Computed values

* monoclinic MnPSe<sub>4</sub> (No. 12): r2SCAN+rVV10 one-dimensional rms displacement of Mn atoms at 298 K 0.089 Å, one-dimensional rms displacement of P atoms at 298 K 0.098 Å, one-dimensional rms displacement of Se atoms at 298 K 0.095 Å
* hexagonal zirconium palladium silicide ZrPdSi (No. 189), (10-10) surface plane, 5.7 Å thick layer: HSE06 work function 3.26 eV